## orthorhombic barium disilicide, temperature: 300
Boltzmann equation in the hybrid HSE06 results
average lattice thermal conductivity at 300 K from the Boltzmann transport equation (HSE06): 1.32 W/m-K
smallest principal value of the HSE06 BTE lattice thermal conductivity tensor at 300 K: 1.15 W/m-K
ratio of maximum to minimum directional lattice thermal conductivity at 300 K from the Boltzmann transport equation with HSE06: 1.29
HSE06 mean relative line width of the phonon modes at 300 K from the Peierls-Boltzmann equation: 2.52 %
relative coherence contribution to the lattice thermal conductivity at 300 K (BTE, HSE06): 7.51 %
experiment: thermal conductivity = 1.55 W/(m K) (293 K)

## Co₃ScO₆ (C2/m), temperature: 300
Boltzmann equation in the hybrid HSE06 results
average lattice thermal conductivity at 300 K from the Boltzmann transport equation (HSE06): 31.84 W/m-K
HSE06 lattice thermal conductivity along the least conductive direction at 300 K: 16.5 W/m-K
HSE06 anisotropy ratio (max/min) of the lattice thermal conductivity at 300 K: 2.6
mode-averaged phonon linewidth normalized by frequency at 300 K with the HSE06 hybrid functional: 0.6 %
relative coherence contribution to the lattice thermal conductivity at 300 K (BTE, HSE06): 0.83 %